According to r²SCAN+rVV10, YCu5 (0001) [P6/mmm] grown on YPO4 (110) [I41/amd] (remark: this method failed a lab check: work of separation) has a work of separation of 1.22 J/m². According to r2SCAN, tetragonal NbMnIr2 in P4/mmm, No. 123 has a field gradient Vzz (Nb) of -2.40 ×10²¹ V/m², a field gradient's asymmetry (Nb) of 0.00, a quadrupole coupling size (Nb) of 18.6 MHz, a highest NQR line (Nb) of 3.10 MHz, a field gradient Vzz (Mn) of 0.78 ×10²¹ V/m² and a field gradient's asymmetry (Mn) of 0.00.